Calculated properties

compound	symmetry	functional	result	experiment
strontium lanthanum ruthenium oxide SrLaRu₂O₆	Pmn2₁, orthorhombic	DFT-r2SCAN	magnetic moment at the Ru site 0.88 Bohr magnetons	-
Y₅Cu₂Zn intermetallic	I4/mcm, tetragonal	DFT-r2SCAN	magnetic moment at the Zn site 0.04 Bohr magnetons	-
barium zinc neptunium oxide Ba₃Zn₂NpO₉	P-3m1, trigonal	DFT-r2SCAN	magnetic moment at the Zn site 0.07 Bohr magnetons	-
NiRhPt2	I4/mmm	DFT-r2SCAN	magnetic moment at the Ni site 0.98 Bohr magnetons; magnetic moment at the Rh site 0.91 Bohr magnetons; magnetic moment at the Pt site 0.37 Bohr magnetons	-
Rb2U2SnSe6	C2/m	r²SCAN+rVV10	magnetic moment at the U site 2.06 Bohr magnetons	-
Fe15Si	Pm-3m	DFT-r2SCAN	magnetic moment at the Si site -0.14 Bohr magnetons	-
ZnMoF6	C2/m	r²SCAN+U	magnetic moment at the Mo site 1.10 Bohr magnetons	-
mercury cobalt chloride HgCoCl₄	P-42c, tetragonal	r²SCAN+U+rVV10	magnetic moment at the Co site 2.59 Bohr magnetons; magnetic moment at the Cl site 0.05 Bohr magnetons	-
rubidium zinc plutonium fluoride RbZnPuF₆	Imma, orthorhombic	r²SCAN+U	magnetic moment at the Pu site 4.43 Bohr magnetons	-
RbKAgF4	Cmcm	DFT-r2SCAN	magnetic moment at the Ag site 0.56 Bohr magnetons	-
zirconium iron germanide Zr₆FeGe₂	P-62m, hexagonal	DFT-r2SCAN	magnetic moment at the Fe site 2.11 Bohr magnetons	-
bismuth neptunium oxide Bi₆NpO₁₂	R-3, rhombohedral	DFT-r2SCAN	magnetic moment at the Np site 1.03 Bohr magnetons	-
silver chromium tantalum sulfide AgCrTaS₄	Imma, orthorhombic	DFT-r2SCAN	magnetic moment at the Cr site 2.95 Bohr magnetons; magnetic moment at the Ta site 0.22 Bohr magnetons	-
CrCsGeTe₃	P2₁/m, monoclinic	r²SCAN+rVV10	magnetic moment at the Cr site 3.17 Bohr magnetons	-
manganese rhodium germanide MnRhGe	Pnma, orthorhombic	DFT-r2SCAN	magnetic moment at the Mn site 3.90 Bohr magnetons; magnetic moment at the Rh site 0.18 Bohr magnetons; magnetic moment at the Ge site -0.09 Bohr magnetons	-
RhPd₉Cu₂ intermetallic	P4/mmm, tetragonal	DFT-r2SCAN	magnetic moment at the Rh site 1.19 Bohr magnetons	-
lanthanum aluminum antimonide La₆AlSb₂	P-62m, hexagonal	r²SCAN+rVV10	magnetic moment at the Al site -0.09 Bohr magnetons	-
Mn₆GeSi	P4/mmm, tetragonal	DFT-r2SCAN	magnetic moment at the Ge site -0.07 Bohr magnetons; magnetic moment at the Si site 0.06 Bohr magnetons	-
rhodium vanadium sulfide RhV₃S₈	C2, monoclinic	r²SCAN+rVV10	magnetic moment at the Rh site -0.05 Bohr magnetons	-
Ti₆FeZn intermetallic	I4/mmm, tetragonal	DFT-r2SCAN	magnetic moment at the Fe site -1.72 Bohr magnetons; magnetic moment at the Zn site 0.04 Bohr magnetons	-
copper titanium oxide Cu₃Ti₄O₁₂	Im-3, cubic	DFT-r2SCAN	magnetic moment at the Cu site 0.22 Bohr magnetons; magnetic moment at the Ti site 0.04 Bohr magnetons	-
Tl3Co2Br8	P-1	r²SCAN+U+rVV10	magnetic moment at the Co site 2.53 Bohr magnetons	-
titanium cobalt nickel germanide TiCoNiGe	I-4m2, tetragonal	DFT-r2SCAN	magnetic moment at the Ti site -0.11 Bohr magnetons; magnetic moment at the Co site 1.12 Bohr magnetons; magnetic moment at the Ni site 0.34 Bohr magnetons; magnetic moment at the Ge site 0.03 Bohr magnetons	-
thallium americium sulfide Tl₅AmS₄	C2/m, monoclinic	r²SCAN+rVV10	magnetic moment at the Am site 5.84 Bohr magnetons	-
Heusler SnMnPd₂	-	DFT-r2SCAN	magnetic moment at the Pd site 0.08 Bohr magnetons; magnetic moment at the Mn site 4.21 Bohr magnetons; magnetic moment at the Sn site -0.04 Bohr magnetons	ordered moment 4.2 μB (for Mn)
Ni4CoO8	C2/m	r²SCAN+U	magnetic moment at the Co site -0.05 Bohr magnetons	-
RbCr(PO4)2	P-3	r²SCAN+U	magnetic moment at the Cr site 1.57 Bohr magnetons	-
lithium lanthanum plutonium fluoride Li₂LaPuF₈	I-4, tetragonal	DFT-r2SCAN	magnetic moment at the Pu site 4.46 Bohr magnetons	-
rubidium cerium chloride Rb₅Ce₂Cl₁₂	C2/m, monoclinic	r²SCAN+U	magnetic moment at the Ce site 0.54 Bohr magnetons	-
Tutton's salt K₂Fe(SO₄)₂·6H₂O	-	r²SCAN+U	magnetic moment at the Fe site 3.47 Bohr magnetons	-
copper plutonium chloride Cu₂PuCl₈	P-1, triclinic	r²SCAN+rVV10	magnetic moment at the Cu site -0.57 Bohr magnetons; magnetic moment at the Pu site 3.81 Bohr magnetons	-
RhPt₁₂Ga₃ intermetallic	P4/mmm, tetragonal	DFT-r2SCAN	magnetic moment at the Rh site 1.00 Bohr magnetons	-